Calculated properties

Cs₂MgSiS₄ in I4̄2m, No. 121 was studied in DFT-PBEsol, where its conventional cell volume equals 437.6 Å³ and its number of atoms in the cell equals 16. Li₂Al₂Te₃Se in C2, No. 5 was studied in DFT-PBEsol, where its conventional cell volume equals 442.9 Å³ and its number of formula units Z equals 2. Within DFT-PBEsol, Co₄Cu₃ in R3̄m, No. 166 is found to have a volume of the conventional unit cell (hexagonal axes, 21 atoms) of 226.9 Å³. stannite-type Ag₂ZnSnS₄ was studied in r2SCAN+rVV10, where its unit cell volume (16 atoms) equals 361.0 Å³ and its volume per atom equals 22.56 Å³. Within r2SCAN+rVV10, Rb₂K₃AgP₂ in P6₃/mmc, No. 194 is found to have a unit cell volume (Z = 2) of 541.1 Å³. Within DFT-r2SCAN, K2V2As2O in I4/mmm is found to have a volume of the unit cell of 286.2 Å³, a number of atoms in the cell of 14 and a volume per atom of 20.44 Å³. ThOHF in R3̄m, No. 166 was studied in r2SCAN+D3(BJ), where its unit cell volume (hexagonal axes) equals 308.0 Å³ and its number of formula units Z equals 6. ordered Ta₀.₇₅Nb₀.₂₅ in Fm3̄m, No. 225 was studied in DFT-PBE, where its conventional cell volume (16 atoms) equals 291.8 Å³. Within DFT (LDA), Cd₃ZnS₃Se in R3m, No. 160 is found to have a cell volume (hexagonal axes) of 558.1 Å³ and a number of atoms in the cell of 24. AgAuSnO₂ in C2/c, No. 15 was studied in DFT-r2SCAN, where its volume of the unit cell equals 338.6 Å³ and its number of atoms in the cell equals 20. Within PET-OMat-S+D3(BJ) (machine-learned potential), zinc-blende BeSe in F4̄3m, No. 216 is found to have a volume of the conventional unit cell of 133.4 Å³ and a number of formula units Z of 4. argutite (GeO₂) was studied in DFT-PBE, where its cell volume V (Z = 2) equals 58.67 Å³.